Q: What does r²SCAN give for tetragonal intermetallic Ti2Ir9Zn (P4/mmm, No. 123)?
A: The worst-axis ρ_0λ is 10.9 ×10⁻¹⁶ Ω m².